DFT results

## In2ZnAg4 [#12]
DFT-r2SCAN results
conventional cell volume (Z = 2): 269.6 Å³

## half-Heusler CoNbGe
OFR2 results
conventional cell volume: 180.0 Å³
number of atoms in the cell: 12

## TiIn2O5 [#62]
DFT-r2SCAN results
volume of the unit cell: 380.8 Å³
number of formula units Z: 4

## Cu4YLaSi4 [#65]
vdW-DF3-opt2 results
unit cell volume (20 atoms): 324.1 Å³